When SrWSe4 (I4_1/a, #88) is calculated with GGA-PBE, the directionally averaged hole effective mass (harmonic mean) is 1.137 m₀.
We ran SCAN on KInSe2 (I4/mcm, #140) and found that its directionally averaged hole effective mass (harmonic mean) is 0.821 m₀.